Crystal & Space group & Functional & Remark & Result \\
\hline
Ir$_{2}$Sr$_{5}$O$_{9}$ & P321 & r²SCANh & - & magnetic moment 0.00 μB/formula unit \\
Cd$_{3}$Ag$_{4}$Mg & R$\bar{3}$m & PBEsol & - & total spin moment 0.00 μB/formula unit \\
BaRuV2O8 & P-3m1 & r2SCAN & another spin order may be lower & total spin moment 2.00 μB/formula unit \\
Mo$_{2}$O$_{5}$ & Pc & r²SCAN+U & - & magnetic moment per formula unit 0.00 μB \\